Compound & Symmetry & Theory & Bulk modulus K [GPa] \\
\hline
monoclinic AuSbS3 & P2_1/c & r2SCAN+rVV10 & 18 \\
tetragonal LaSrB12 & P4/mmm & DFT-r2SCAN & 168 \\
tetragonal Sn3InSc2 & I4_1/amd & DFT-r2SCAN & 70 \\
orthorhombic Al2Cu2AgRh3 & Pmmm & DFT-PBEsol & 192 \\
tetragonal ZnPt4Sr2Si3 & P-4m2 & DFT-r2SCAN & 125 \\
hexagonal PtPuP & P6_3/mmc & DFT-r2SCAN & 126 \\
orthorhombic Zn2AgMgTe4 & Ama2 & DFT-r2SCAN & 45 \\
Rh5Ga4Sn & P4/mmm & DFT-r2SCAN & 197 \\
CuVO3 & Im-3 & DFT-r2SCAN & 242 \\
rhombohedral CoGeO3 & R32 & SevenNet-l3i5 (machine-learned potential) & 186 \\
rhombohedral Ru4TiSc3 & R-3m & DFT-r2SCAN & 169 \\
tetragonal TaMn2Ba4SbO11F & I4_1md & DFT-r2SCAN & 141 \\
CuV3O8 & Cm & DFT-r2SCAN & 80 \\
tetragonal Zn3TiZr2 & P4/mmm & DFT-r2SCAN & 117 \\
tetragonal CuHfSi2 & P4/nmm & DFT-r2SCAN & 143 \\
Co3Nb2Si Laves phase & - & DFT-r2SCAN & 211 \\
orthorhombic GaSr4Sb & Pmn2_1 & r2SCAN+rVV10 & 26 \\
triclinic In4Au11AgPd20Ti4 & P-1 & DFT-r2SCAN & 165 \\
tetragonal RhCaSi3 & I4mm & DFT-r2SCAN & 111 \\
Li3H2F & P-3m1 & vdW-DF-cx & 46 \\